{"formula": "KCa2MnCl8", "sg": "P2/m", "xc": "r2SCAN+U+rVV10", "distance to the convex hull [meV per atom]": 80, "ρ_calc [g/cc]": 2.35}
{"formula": "trigonal KHgInCl₆", "sg": "P-31c, trigonal", "xc": "r2SCAN+rVV10", "distance to the convex hull [meV per atom]": 16, "cohesive energy (E_coh) [eV per atom]": 2.80, "ρ_calc [g/cc]": 3.63, "formation energy with SOC [eV per atom]": -1.441}